With GGA-PBEsol, we obtain for RbHTeO3 (P1) a ΔE$_{f}$ of -1.3 eV atom⁻¹.

In experiments on PtRb2Cl6 (Fm-3m), the formation enthalpy is -1.4344 eV/atom (298 K). Calculations on PtRb$_{2}$Cl$_{6}$ (Fm$\bar{3}$m) with r2SCAN+rVV10 yield a ΔE$_{f}$ of -1.6 eV atom⁻¹.

With r²SCAN, we obtain for Mo$_{3}$TaN$_{4}$ (P$\bar{6}$m2) a ΔE$_{f}$ of -0.7 eV atom⁻¹.

In the lab, AlCu2 (γ) shows a formation enthalpy of -68.9 kJ/mol. With r²SCAN, we obtain for AlCu$_{2}$ (P$\bar{6}$2m) a ΔE$_{f}$ of -0.2 eV atom⁻¹.

Calculations on Rh2Si3Te3 (R-3) with r2SCAN+rVV10 yield a ΔE$_{f}$ of -0.4 eV atom⁻¹.

With r2SCAN+SOC, we obtain for ZrHf$_{2}$CN$_{2}$ (P3m1) a ΔE$_{f}$ of -1.7 eV atom⁻¹.

With r²SCAN, we obtain for CaHgIn6 (Fm-3m) a ΔE$_{f}$ of -0.2 eV atom⁻¹.

Calculations on Li$_{11}$N$_{4}$ (P$\bar{6}$m2) with r²SCAN yield a ΔE$_{f}$ of -0.4 eV atom⁻¹.